DFT results

Formula; Symmetry; Case; Theory; Sommerfeld parameter γ [mJ/(mol K²)]
CrMoP₂; P6̄m2, No. 187; P-6m2 order with 12% unlike pairs; PBEsol+DMFT; 6.164
CaFe₂Si₂; I4/mmm, No. 139; -1% uniaxial strain along [100]; PBEsol+DMFT; 44.955
CoRuTaZn; F4̄3m, No. 216; -; PBEsol+DMFT; 1.388
Ti4AuSnC2; P-6m2; -; PBEsol+DMFT; 16.768